SevenNet-0 (machine-learned potential) run on TaV3Ir2Co4 (space group Pmc2_1, orthorhombic) finished: shear modulus (Hill average) = 33.81 GPa, Young's modulus (Hill average) = 96.67 GPa, highest zone-centre vibration of the computed cell = 259.6 cm⁻¹, Poisson's ratio (Hill average) = 0.430, longitudinal speed of sound in a polycrystal = 4.762 km/s, transverse speed of sound in a polycrystal = 1.671 km/s